When La$_8$Sn$_5$Sb (space group I$\bar{4}$, No. 82) is calculated with DFT (r2SCAN), the V$_{zz}$(Sb) is 7.71 ×10²¹ V/m², the antimony electric field gradient (EFG) asymmetry parameter is 0.00, the magnitude of the Sb quadrupole coupling constant is 101 MHz and the position of the highest-frequency peak in the antimony NQR spectrum is 30.4 MHz.

When ordered Hg$_{0.4}$Zn$_{0.6}$S$_{0.4}$Se$_{0.6}$ (space group R3m, No. 160) is calculated with hybrid DFT (HSE06), the calculated E$_g$ is 0.9 eV.

When SrO$_2$ (space group C2/c, No. 15) is calculated with DFT (r2SCAN), the energy above the convex hull is 0.0 meV/atom, the E$_{coh}$ per atom is 4.59 eV per atom and the D$_{calc}$ is 4.53 g/cm3. Experimentally, SrO2 (I4/mmm) has a density of 4.78 g/cm³.

When an O$_{\mathrm{i}}$ center in periclase (MgO) (in the growth that favours it most) is calculated with r²SCAN with HSE06 band edges (remark: further charges may be stable), the ΔE$_f$(q = +1) with the Fermi energy at the VBM is 2.89 eV, the ΔE$_f$(q = 0) with the Fermi energy at the VBM is 3.76 eV, the ΔE$_f$(q = -1) with the Fermi energy at the VBM is 8.82 eV and the ΔE$_f$(q = -2) with the Fermi energy at the VBM is 13.80 eV.